Computed values

Within r²SCAN+rVV10, rock-salt NdTe(100)/cubic TiC(100) is found to have a work of interfacial separation of 1.18 J/m^2, a shortest interfacial contact distance of 2.50 angstrom and a contact potential difference V_CPD of -1.10 eV.

orthorhombic Ca2Sn(100)/orthorhombic CaSO4(010) was studied in r²SCAN+rVV10, where its work of interfacial separation equals 0.667 J/m^2, its shortest interfacial contact distance equals 2.28 angstrom and its interface dipole barrier equals -0.0886 eV.

Within r²SCAN+rVV10, rock-salt LaBi(100)/rock-salt NdSb(100) is found to have a work of interfacial separation of 1.35 J/m^2, a shortest interfacial contact distance of 3.26 angstrom and a contact potential difference V_CPD of -0.213 eV.

Within r²SCAN+rVV10, trigonal Sb2Te(0001)/trigonal SnS2(0001) (remark: this method failed a lab check: work of separation) is found to have a work of interfacial separation of 0.26 J/m^2.

Fm-3m CaF2(110) on C2/c Y2SiO5(20-1) was studied in r²SCAN+rVV10, where its work of interfacial separation equals 1.00 J/m^2, its shortest interfacial contact distance equals 2.16 angstrom and its interface dipole barrier equals -1.52 eV.

Within r²SCAN+rVV10, tetragonal AlGaAs2(112) [zincblende (110)]/tetragonal Ga2AsP(100) [zincblende (110)], coincidence cell 2 is found to have a work of separation (WoS) of 1.98 J/m^2, a shortest interfacial contact distance of 2.36 angstrom and an interface dipole potential step of -0.06 eV.

orthorhombic GeS(100)/cubic LaN(100) was studied in r²SCAN+rVV10, where its work of interfacial separation equals 0.95 J/m^2, its shortest interfacial contact distance equals 1.89 angstrom and its interface dipole barrier equals 1.90 eV.

TiN(001) on V2C(111) (ζ-Fe2N structure) was studied in r²SCAN+rVV10, where its work of separation (WoS) equals 2.93 J/m^2, its interfacial work of adhesion (bounded above by 2γ of the metal) equals 2.93 J/m^2, its contact angle equals 50.1 deg and its metal–substrate distance equals 1.65 angstrom.

hexagonal BN(0001)/rhombohedral RbLaO2(0001) was studied in r²SCAN+rVV10, where its work of interfacial separation equals 0.19 J/m^2, its shortest interfacial contact distance equals 3.35 angstrom and its interface dipole barrier equals -0.02 eV.

Within r²SCAN+rVV10, rhombohedral CrCl3(0001)/hexagonal MoTe2(0001) is found to have a work of interfacial separation of 0.277 J/m^2, a shortest interfacial contact distance of 3.89 angstrom and an interface dipole barrier of 0.411 eV.

P-4m2 AlGaAs2(100) [zincblende (110)] on P-4m2 Si3Ge(112) [diamond structure (110)], fit 2 was studied in r²SCAN+rVV10, where its work of separation (WoS) equals 2.49 J/m^2, its shortest interfacial contact distance equals 2.38 angstrom and its interface dipole potential step equals -0.42 eV.

tetragonal ZrO2(101)/trigonal Ge2Sb2Te5(0001) was studied in r²SCAN+rVV10, where its work of interfacial separation equals 0.36 J/m^2, its shortest interfacial contact distance equals 2.99 angstrom and its interface dipole barrier equals 0.12 eV.